| compound | system | functional | remark | result |
|---|---|---|---|---|
| non-crystalline Zr$_{18.18}$Al$_{18.18}$O$_{63.64}$ (at.%) | holes trapped by the film itself | HSE06 | this method missed its lab check; a learned potential made the glass | standard deviation over sites of the vertical charge transition level above the VBM, charge +1 to 0 0.27 eV |
| non-crystalline Si$_{40}$N$_{40}$O$_{20}$ (at.%) | Y$_\text{Si}$ defect | HSE06 | this method missed its lab check in oxides; a learned potential made the glass | standard deviation over sites of the vertical charge transition level above the VBM, charge 0 to -1 0.38 eV |